Simulation summary

La2NF2 (P-3m1, no. 164) by r2SCAN+rVV10 → Drude plasma frequency 3.44 eV, √⟨v_F²⟩ 4.73 ×10⁵ m/s, ρλ 20.1 ×10⁻¹⁶ Ω m², plasma frequency along the direction where it is lowest 1.38 eV, largest principal value of ωp 4.09 eV, product of resistivity and electron mean free path along the most favourable axis 14.2 ×10⁻¹⁶ Ω m²
Ga16Ru7Sc6 (Fm-3m, no. 225) by r²SCAN → Drude plasma frequency 2.60 eV, √⟨v_F²⟩ 3.02 ×10⁵ m/s, ρλ 24.0 ×10⁻¹⁶ Ω m²
Mg5Sc4Sr (P4/mmm, no. 123) by r²SCAN → Drude plasma frequency 2.86 eV, √⟨v_F²⟩ 3.04 ×10⁵ m/s, ρλ 20.1 ×10⁻¹⁶ Ω m², plasma frequency along the direction where it is lowest 2.10 eV, largest principal value of ωp 3.18 eV, product of resistivity and electron mean free path along the most favourable axis 16.8 ×10⁻¹⁶ Ω m²
VNiPd2 (I4/mmm) by r²SCAN → Drude plasma frequency 3.74 eV, √⟨v_F²⟩ 2.94 ×10⁵ m/s, ρλ 11.4 ×10⁻¹⁶ Ω m², plasma frequency along the direction where it is lowest 2.90 eV, largest principal value of ωp 4.10 eV, product of resistivity and electron mean free path along the most favourable axis 9.41 ×10⁻¹⁶ Ω m²
Au2PdNa6 (R-3m, no. 166) by r²SCAN → Drude plasma frequency 3.96 eV, √⟨v_F²⟩ 6.51 ×10⁵ m/s, ρλ 21.9 ×10⁻¹⁶ Ω m², plasma frequency along the direction where it is lowest 3.36 eV, largest principal value of ωp 4.94 eV, product of resistivity and electron mean free path along the most favourable axis 13.9 ×10⁻¹⁶ Ω m²
Ag2CoLa6 (P21/c, no. 14) by r²SCAN → Drude plasma frequency 1.91 eV, √⟨v_F²⟩ 2.19 ×10⁵ m/s, ρλ 31.8 ×10⁻¹⁶ Ω m², plasma frequency along the direction where it is lowest 1.78 eV, largest principal value of ωp 2.01 eV, product of resistivity and electron mean free path along the most favourable axis 28.9 ×10⁻¹⁶ Ω m²
Ga6V10C (P-31m, no. 162) by r²SCAN → Drude plasma frequency 2.32 eV, √⟨v_F²⟩ 2.09 ×10⁵ m/s, ρλ 20.6 ×10⁻¹⁶ Ω m², plasma frequency along the direction where it is lowest 1.78 eV, largest principal value of ωp 3.14 eV, product of resistivity and electron mean free path along the most favourable axis 12.3 ×10⁻¹⁶ Ω m²
Ca2RhPdZn (Imm2) by r²SCAN → Drude plasma frequency 4.64 eV, √⟨v_F²⟩ 6.96 ×10⁵ m/s, ρλ 16.3 ×10⁻¹⁶ Ω m², plasma frequency along the direction where it is lowest 3.86 eV, largest principal value of ωp 5.19 eV, product of resistivity and electron mean free path along the most favourable axis 13.2 ×10⁻¹⁶ Ω m²
Pt6YGe (P4/mmm, no. 123) by r²SCAN → Drude plasma frequency 3.60 eV, √⟨v_F²⟩ 4.13 ×10⁵ m/s, ρλ 18.0 ×10⁻¹⁶ Ω m², plasma frequency along the direction where it is lowest 3.52 eV, largest principal value of ωp 3.76 eV, product of resistivity and electron mean free path along the most favourable axis 17.0 ×10⁻¹⁶ Ω m²
Mg2HfNi9 (R-3m) by r²SCAN → Drude plasma frequency 3.34 eV, √⟨v_F²⟩ 2.71 ×10⁵ m/s, ρλ 13.6 ×10⁻¹⁶ Ω m², plasma frequency along the direction where it is lowest 2.89 eV, largest principal value of ωp 3.54 eV, product of resistivity and electron mean free path along the most favourable axis 12.7 ×10⁻¹⁶ Ω m²
LaFe2Ga (Pmma) by r²SCAN → Drude plasma frequency 3.29 eV, √⟨v_F²⟩ 3.69 ×10⁵ m/s, ρλ 19.3 ×10⁻¹⁶ Ω m², plasma frequency along the direction where it is lowest 2.91 eV, largest principal value of ωp 3.50 eV, product of resistivity and electron mean free path along the most favourable axis 17.3 ×10⁻¹⁶ Ω m²
Zn4Rh2Mg3 (C2/m, no. 12) by r²SCAN → Drude plasma frequency 4.77 eV, √⟨v_F²⟩ 6.20 ×10⁵ m/s, ρλ 14.2 ×10⁻¹⁶ Ω m², plasma frequency along the direction where it is lowest 4.48 eV, largest principal value of ωp 5.20 eV, product of resistivity and electron mean free path along the most favourable axis 12.7 ×10⁻¹⁶ Ω m²
TiNb6Mo (Cmmm) by r²SCAN → Drude plasma frequency 5.49 eV, √⟨v_F²⟩ 4.19 ×10⁵ m/s, ρλ 7.60 ×10⁻¹⁶ Ω m², plasma frequency along the direction where it is lowest 4.92 eV, largest principal value of ωp 6.38 eV, product of resistivity and electron mean free path along the most favourable axis 5.39 ×10⁻¹⁶ Ω m²
BiZrMg (P4/nmm, no. 129) by r²SCAN → Drude plasma frequency 2.89 eV, √⟨v_F²⟩ 5.75 ×10⁵ m/s, ρλ 34.5 ×10⁻¹⁶ Ω m², plasma frequency along the direction where it is lowest 0.66 eV, largest principal value of ωp 3.50 eV, product of resistivity and electron mean free path along the most favourable axis 23.5 ×10⁻¹⁶ Ω m²
Sc3SiC (Cmcm, no. 63) by r²SCAN → Drude plasma frequency 2.86 eV, √⟨v_F²⟩ 3.56 ×10⁵ m/s, ρλ 25.6 ×10⁻¹⁶ Ω m², plasma frequency along the direction where it is lowest 1.35 eV, largest principal value of ωp 4.44 eV, product of resistivity and electron mean free path along the most favourable axis 11.9 ×10⁻¹⁶ Ω m²
Ba4CrNb3O12 (Im-3m) by r2SCAN+U → Drude plasma frequency 2.29 eV, √⟨v_F²⟩ 3.59 ×10⁵ m/s, ρλ 36.1 ×10⁻¹⁶ Ω m², spin polarisation of the current -100 %
Pt4La2Ge3P (Pm, no. 6) by r²SCAN → Drude plasma frequency 4.43 eV, √⟨v_F²⟩ 5.35 ×10⁵ m/s, ρλ 14.1 ×10⁻¹⁶ Ω m², plasma frequency along the direction where it is lowest 3.17 eV, largest principal value of ωp 4.97 eV, product of resistivity and electron mean free path along the most favourable axis 11.6 ×10⁻¹⁶ Ω m²
CuPt7Pd4 (P-3m1, no. 164) by r²SCAN → Drude plasma frequency 6.55 eV, √⟨v_F²⟩ 3.89 ×10⁵ m/s, ρλ 5.60 ×10⁻¹⁶ Ω m², plasma frequency along the direction where it is lowest 4.77 eV, largest principal value of ωp 7.28 eV, product of resistivity and electron mean free path along the most favourable axis 4.46 ×10⁻¹⁶ Ω m²
Ce2TaMoN6 (P21/c) by r²SCAN → Drude plasma frequency 2.33 eV, √⟨v_F²⟩ 2.52 ×10⁵ m/s, ρλ 24.4 ×10⁻¹⁶ Ω m², plasma frequency along the direction where it is lowest 2.13 eV, largest principal value of ωp 2.46 eV, product of resistivity and electron mean free path along the most favourable axis 22.7 ×10⁻¹⁶ Ω m²
BiGa2Pt2 (I4/mmm, no. 139) by r²SCAN → Drude plasma frequency 6.17 eV, √⟨v_F²⟩ 8.15 ×10⁵ m/s, ρλ 11.0 ×10⁻¹⁶ Ω m², plasma frequency along the direction where it is lowest 4.77 eV, largest principal value of ωp 6.76 eV, product of resistivity and electron mean free path along the most favourable axis 9.44 ×10⁻¹⁶ Ω m²
Ru2Zn3 (P4132) by r²SCAN → Drude plasma frequency 2.49 eV, √⟨v_F²⟩ 2.89 ×10⁵ m/s, ρλ 25.1 ×10⁻¹⁶ Ω m²
Ca3Sr2Ge4 (P21/c, no. 14) by r²SCAN → Drude plasma frequency 1.43 eV, √⟨v_F²⟩ 1.61 ×10⁵ m/s, ρλ 44.5 ×10⁻¹⁶ Ω m², plasma frequency along the direction where it is lowest 1.09 eV, largest principal value of ωp 1.63 eV, product of resistivity and electron mean free path along the most favourable axis 36.6 ×10⁻¹⁶ Ω m²
Mg2AgAl (Cmcm) by r²SCAN → Drude plasma frequency 5.52 eV, √⟨v_F²⟩ 9.04 ×10⁵ m/s, ρλ 15.5 ×10⁻¹⁶ Ω m², plasma frequency along the direction where it is lowest 4.58 eV, largest principal value of ωp 6.10 eV, product of resistivity and electron mean free path along the most favourable axis 13.0 ×10⁻¹⁶ Ω m²
Ga5NiZr (P4/mmm, no. 123) by r²SCAN → Drude plasma frequency 5.56 eV, √⟨v_F²⟩ 7.35 ×10⁵ m/s, ρλ 12.8 ×10⁻¹⁶ Ω m², plasma frequency along the direction where it is lowest 4.10 eV, largest principal value of ωp 6.16 eV, product of resistivity and electron mean free path along the most favourable axis 10.9 ×10⁻¹⁶ Ω m²
NiSc2 (Pnma, no. 62) by r²SCAN → Drude plasma frequency 2.39 eV, √⟨v_F²⟩ 1.98 ×10⁵ m/s, ρλ 18.2 ×10⁻¹⁶ Ω m², plasma frequency along the direction where it is lowest 1.74 eV, largest principal value of ωp 3.03 eV, product of resistivity and electron mean free path along the most favourable axis 12.0 ×10⁻¹⁶ Ω m²
Mo3Ta4 (C2/m, no. 12) by r²SCAN → Drude plasma frequency 6.32 eV, √⟨v_F²⟩ 6.43 ×10⁵ m/s, ρλ 8.40 ×10⁻¹⁶ Ω m², plasma frequency along the direction where it is lowest 5.09 eV, largest principal value of ωp 7.10 eV, product of resistivity and electron mean free path along the most favourable axis 6.66 ×10⁻¹⁶ Ω m²
Al5GaZn (P4/mmm, no. 123) by r²SCAN → Drude plasma frequency 9.51 eV, √⟨v_F²⟩ 12.5 ×10⁵ m/s, ρλ 7.17 ×10⁻¹⁶ Ω m², plasma frequency along the direction where it is lowest 8.71 eV, largest principal value of ωp 9.89 eV, product of resistivity and electron mean free path along the most favourable axis 6.71 ×10⁻¹⁶ Ω m²
Ca2Pt2In (Immm) by r²SCAN → Drude plasma frequency 4.89 eV, √⟨v_F²⟩ 7.04 ×10⁵ m/s, ρλ 15.2 ×10⁻¹⁶ Ω m², plasma frequency along the direction where it is lowest 3.66 eV, largest principal value of ωp 6.40 eV, product of resistivity and electron mean free path along the most favourable axis 9.32 ×10⁻¹⁶ Ω m²
Cu2ScYAs4 (P4mm, no. 99) by r²SCAN → Drude plasma frequency 5.19 eV, √⟨v_F²⟩ 9.72 ×10⁵ m/s, ρλ 20.0 ×10⁻¹⁶ Ω m², plasma frequency along the direction where it is lowest 1.38 eV, largest principal value of ωp 6.29 eV, product of resistivity and electron mean free path along the most favourable axis 13.8 ×10⁻¹⁶ Ω m²
Rb3Mn2Br8 (R-3m) by r2SCAN+U+rVV10 → Drude plasma frequency 1.07 eV, √⟨v_F²⟩ 1.49 ×10⁵ m/s, ρλ 74.4 ×10⁻¹⁶ Ω m², plasma frequency along the direction where it is lowest 0.13 eV, largest principal value of ωp 1.30 eV, product of resistivity and electron mean free path along the most favourable axis 50.0 ×10⁻¹⁶ Ω m²
OsPb2Tl2O6 (C2/m, no. 12) by r²SCAN → Drude plasma frequency 1.32 eV, √⟨v_F²⟩ 2.61 ×10⁵ m/s, ρλ 78.3 ×10⁻¹⁶ Ω m², plasma frequency along the direction where it is lowest 0.98 eV, largest principal value of ωp 1.69 eV, product of resistivity and electron mean free path along the most favourable axis 50.6 ×10⁻¹⁶ Ω m²
La4BBr5 (C2/m) by r2SCAN+rVV10 → Drude plasma frequency 1.93 eV, √⟨v_F²⟩ 3.07 ×10⁵ m/s, ρλ 44.1 ×10⁻¹⁶ Ω m², plasma frequency along the direction where it is lowest 0.88 eV, largest principal value of ωp 2.99 eV, product of resistivity and electron mean free path along the most favourable axis 19.6 ×10⁻¹⁶ Ω m²